Computed values

Q: What does r2SCAN + SOC give for electrons in Li3(TeO3)(OH) in P21/m?
A: The (PF/τ)_max (300 K) is 12 ×10¹⁰ W/(m K² s), the (PF/τ)_max (600 K) is 24 ×10¹⁰ W/(m K² s) and the (PF/τ)_max (900 K) is 34 ×10¹⁰ W/(m K² s).

Task: estimate the r2SCAN+rVV10 result for monoclinic SbTe5 in P2/m.
Answer: Sb 5s projected DOS at the Fermi level (states/eV per Sb atom) 0.13, Sb 5p projected DOS at the Fermi level (states/eV per Sb atom) 0.13, Te 5s projected DOS at the Fermi level (states/eV per Te atom) 0.025 and Te 5p projected DOS at the Fermi level (states/eV per Te atom) 0.46

Q: What does r2SCAN meta-GGA give for Au8Zn2Al in C2/m (-3% biaxial strain in the (100) plane) (remark: doubtful)?
A: The E_strained − E_unstrained is 9.567 meV per atom.

Q: What does r2SCAN+U and HSE06 give for rhombohedral CaFe2Ti2(PO4)6 in R3?
A: The maximum e33 over all directions is 0.18 C/m2, the effective d33 along the optimum direction is 1.7 pC/N, the maximum shear piezoelectric response d_shear is 8.4 pC/N, the abs(dh) is 3.4 pC/N, the piezoelectric voltage constant g33 maximized over crystal orientation is 8.1 mV m/N and the (k_t²)_max is 0.2 %.

In the lab, LiF (Fm-3m) shows a formation enthalpy of -147.45 kcal/mol (single crystal, 298.15 K).
Q: What does LAK give for LiF?
A: The heat of formation is -3.25 eV atom⁻¹.

Task: estimate the r2SCAN+U result for monoclinic Co3Se4O10Cl2 in C2/m.
Answer: fully spin-polarised energy range at the top of the valence band 0.09 eV and spin splitting between the conduction band edges 0.03 eV

Task: estimate the r2SCAN+rVV10 result for GeSb2Se4 in R3m (at 300 K).
Answer: frequency ω at which the normalized cumulative κL of 100 nm grains reaches 50% 52 cm-1 and frequency ω at which the normalized cumulative κL of 100 nm grains reaches 90% 107 cm-1

Task: estimate the r2SCAN meta-GGA result for monoclinic Y2Pd2Si in C2/c.
Answer: L* 77, color coordinate a* -1, b* coordinate in CIELAB colour space 7 and C* (CIELAB color) 8

Task: estimate the r2SCAN meta-GGA result for tetragonal Ni15PdGe4 in P4/mmm.
Answer: Ni 3d projected DOS at the Fermi level (states/eV per Ni atom) 0.87, Pd 4d projected DOS at the Fermi level (states/eV per Pd atom) 0.70, Ge 4s projected DOS at the Fermi level (states/eV per Ge atom) 0.033 and Ge 4p projected DOS at the Fermi level (states/eV per Ge atom) 0.13

Q: What does r2SCAN meta-GGA give for orthorhombic MgAg7Zn2Sb2 in Cmmm?
A: The imaginary part of the interband dielectric function at 0.5 eV is 68, the imaginary part of the interband dielectric function at 0.75 eV is 65, the imaginary part of the interband dielectric function at 1 eV is 48, the imaginary part of the interband dielectric function at 1.25 eV is 34, the imaginary part of the interband dielectric function at 1.5 eV is 27 and the imaginary part of the interband dielectric function at 2 eV is 22.

Task: estimate the PET-OMat-S (machine-learned potential) result for orthorhombic RuPt4NiSi4 in Amm2 (cell parameters taken from RuPt4NiGe4).
Answer: modulus of rigidity (Hill average) 45.07 GPa, Hill-averaged Young's modulus 120.5 GPa, Poisson's ratio (Voigt–Reuss–Hill average) 0.337, polycrystalline P-wave velocity 4.067 km s⁻¹, isotropic aggregate VS 2.018 km s⁻¹ and θD from the mean sound velocity 268.8 K

Q: What does HSE06 hybrid DFT give for monoclinic Ba5P5I3 in C2/m?
A: The calculated band-gap energy is 0.00 eV.